{"compound": "Bi₂OS₂", "space_group": "C2/m", "system": "atomically thin sheet, 2 layers", "method": "rVV10", "CBM depth below vacuum [eV]": 3.84}
{"compound": "InGaAl₃Sb₅(112̄0) surface", "space_group": "R3m", "system": "8.8 Å film", "method": "HISS", "CBM depth below vacuum [eV]": 3.87}
{"compound": "Ag₂MgSiSe₃S(001) surface", "space_group": "Cm", "system": "terminated by a half-occupied layer of Ag, with 2 Se beneath, from the bulk band edges", "method": "HSE06", "CBM depth below vacuum [eV]": 3.47}
{"compound": "Fr₄RbBr₅(010) surface", "space_group": "Immm", "system": "10.9 Å film", "method": "r2SCAN", "CBM depth below vacuum [eV]": 1.31}
{"compound": "WSeS(0001) surface", "space_group": "P3̄m1", "system": "S-terminated, with W beneath, from the bulk band edges", "method": "HSE06", "CBM depth below vacuum [eV]": 4.20}
{"compound": "Gd₁₁Y₅O₂₄(001) surface", "space_group": "C2", "system": "GdO₃-terminated, with 2 Gd beneath, from the bulk band edges", "method": "HSE06", "CBM depth below vacuum [eV]": 0.25}
{"compound": "tetragonal CaTiO₃(101) surface", "system": "terminated by a half-occupied layer of CaO, with O beneath, from the bulk band edges", "method": "r2SCAN", "CBM depth below vacuum [eV]": 4.09}
{"compound": "monoclinic Ba₂MgSi₂O₇(001) surface", "system": "Ba-terminated, with O beneath, from the bulk band edges", "method": "HSE06", "CBM depth below vacuum [eV]": 0.93}